Calculated properties

OsRu₃Si₄ in Im3̄m; r2SCAN; magnetization M 0.00 μB per atom
In₃U in Pm3̄m; r2SCAN; mass density 9.74 g/cm³; energy relative to competing phases -129 meV atom⁻¹; atomization energy per atom 3.47 eV per atom; density of states at the Fermi level 0.46 per eV per atom
AlB2-type B₂Lu in P6/mmm; PBEsol; D(E) averaged from about 0.2 eV below to about 0.2 eV above EF 0.286 states/eV per atom; average band velocity magnitude at EF 6.970 10⁵ m/s
H₉N₃O₄S₂ in P1; PBE+D3; heat of formation -0.64 eV per atom
LaSi2P6 in Cmc21; r²SCAN+rVV10; mass density 3.39 g/cm³; energy relative to competing phases -17 meV atom⁻¹; atomization energy per atom 4.48 eV per atom
LiNSr in P4₂/mmc, temperature: 300, bands: hse06, carriers: holes, doping: 19; AMSET without the carriers' screening of phonons (r²SCAN's bands fitted to HSE06's, with spin-orbit coupling); relative contribution of polar optical phonons to hole scattering in the pure crystal at 300 K 96 %; polar optical phonon scattering rate of holes in the pure crystal at 300 K 66.1 per ps; AMSET-predicted p-type electrical conductivity at a carrier density of 10¹⁹ cm⁻³ and T = 300 K 17 S/cm; S (AMSET, p = 10¹⁹ cm⁻³, T = 300 K) 317 uV/K
Ga₂MnSe₄ in I4̄; r²SCAN+rVV10; mass density 4.92 g/cm³; energy relative to competing phases -10 meV atom⁻¹; atomization energy per atom 3.68 eV per atom
Mg2NiSn in P63/mmc; r2SCAN; heat of formation -0.22 eV per atom
BaIn₄P in Cmcm; r2SCAN; heat of formation -0.38 eV per atom
rock-salt PbTe in Fm-3m, +1.5% biaxial strain in the (001) plane; PBEsol; strain energy per atom 5.698 meV atom⁻¹; direction-averaged in-plane stress σip (positive for tension) 1.758 GPa
Ca₉Sb₂Si₃ in P3̄m1; r2SCAN; mass density 2.56 g/cm³; energy relative to competing phases 30 meV atom⁻¹; atomization energy per atom 3.48 eV per atom
O₄SbTa in C2/c; r²SCAN+rVV10; heat of formation -2.46 eV per atom
3C-CSi, 8 GPa; PBEsol; Hill-averaged Poisson ratio 0.195; polycrystalline longitudinal sound velocity 12.37 km s⁻¹; polycrystalline shear wave velocity 7.615 km s⁻¹; elastic-constant Debye temperature TD 1162 K [experiment: CSi (3C (β), F-43m) at ambient pressure: Poisson's ratio = 0.14; CSi (3C, F-43m) at ambient pressure: Debye temperature = 1200 K (quoted as acoustic-phonon Debye temperature, approximate); CSi (cubic, F-43m) at ambient pressure: longitudinal speed of sound = 11.2 km/s; CSi (phase not stated) at ambient pressure: transverse speed of sound = 7750 m/s (ceramic, ultrasonic pulse-echo)]
CNNbTi in R3m; LDA; heat of formation -1.34 eV per atom
BaN₆ in R3̄m; r2SCAN; V/N 18.2 Å³/atom
BrCa₂F₂ in I4/mmm; optB86b-vdW; magnetization M 0.00 μB per atom
CdTi₂ in I4/mmm; r2SCAN; heat of formation -0.09 eV per atom
Be₄C₄LaLi in P4/mmm; isotropic Eliashberg theory in PBEsol; superconducting critical temperature Tc from the isotropic Eliashberg equations 9.6 K
AlTa in Pm3̄m; PET-OMat-S (machine-learned potential); heat of formation 0.08 eV per atom [experiment: AlTa (phase not stated): formation enthalpy = -19.2 kcal/mol (298 K)]
B₂Li₅Lu₂ in P6̄m2; PBE; V/N 19.0 Å³/atom
inverse perovskite AuK₃O, -1.5% (001) biaxial strain, out-of-plane dimension fixed; PBE0@PBE; calculated direct gap Eg,dir 2.614 eV
BaAgAu in P-6m2; r2SCAN; V/N 28.9 Å³/atom
ceria (CeO₂) in Fm3̄m, -2% equibiaxial strain in (001); PBEsol; wavenumber of the lowest-lying optical phonon at the Brillouin zone centre (negative if imaginary) 300.3 cm^-1
CaPdSr in Pnma; HSE06; calculated electronic band gap 0.00 eV